CoZr4C2 (space group Cmcm) by r2SCAN → E_hull 81 meV/atom, atomization energy per atom 6.74 eV/atom, electronic DOS g(EF) 0.41 per eV per atom, bare linear specific-heat coefficient γb 6.72 mJ/(mol K²), crystal density 6.76 g cm⁻³
SnCuW2 (space group P3) by PET-MAD, harmonic, at constant volume, on a structure that the potential relaxed and DFT didn't → MLIP harmonic CV(298 K) 95.6 J/(mol K)
Pd2Ba2Sb (space group C2/c) by r²SCAN+rVV10 → E_hull 83 meV/atom, atomization energy per atom 4.08 eV/atom, electronic DOS g(EF) 0.53 per eV per atom, bare linear specific-heat coefficient γb 6.20 mJ/(mol K²), crystal density 7.47 g cm⁻³, energy of formation including the spin-orbit interaction -0.847 eV/atom
Zr2PdP3 (space group P-4m2) by PBEsol+DMFT → Sommerfeld coefficient γ 4.566 mJ/(mol K²)
amorphous S31Sn7Te62 by r²SCAN+rVV10 (remark: a learned potential made the glass) → vibrational entropy at 300 K 5.44 k_B per atom, ZPE 23.8 meV/atom
AlBeHgCuTe4 (space group I-4) by r²SCAN, harmonic → upper-to-lower edge frequency ratio of the lowest phonon band gap (r2SCAN, 1 if no gap) 1.07, ZPVE (r²SCAN) 30.2 meV/atom, S_vib(298 K, r2SCAN) 308.0 J/(mol K)
ZnSc6P2Se3 (space group C2/m) by r2SCAN → E_hull 68 meV/atom, atomization energy per atom 4.88 eV/atom, electronic DOS g(EF) 0.35 per eV per atom, bare linear specific-heat coefficient γb 10.0 mJ/(mol K²), crystal density 4.42 g cm⁻³
TiFe (space group Pm-3m), u: 1.0, j: 0.2, double counting: fixed, bands: r2scan, kelvin: 600 by r²SCAN+DMFT at 600 K with U = 1 eV, J = 0.2 eV and a fixed double counting, paramagnetic → band gap of the paramagnetic state from DMFT 0.0 eV, DMFT mass enhancement 1.00, γ per formula unit (DMFT) 0.8 mJ/(mol K²), largest long-lived local moment along one axis in paramagnetic DMFT 0.00 μ_B, largest unscreened (instantaneous) local moment along one axis within DMFT 1.48 μ_B [measured: TiFe (CsCl type, Pm-3m): band gap = 0 eV (a metal, no gap), Sommerfeld coefficient = 0.18 mJ/(mol K²) (annealed)]